## amorphous SiO2/HfO2 with an oxide layer of 75% Po and 25% Ra
r2SCAN meta-GGA results
remark: a learned potential made the glass
added thickness: 3.34 Å